Computed values

1. Ag3F6Rh in C2/m: r²SCAN ν of the strongest IR band 506 1/cm, maximum IR mode intensity 512 km/mol, total infrared absorption intensity 1844 km/mol, highest LO frequency of the IR-active modes 554 1/cm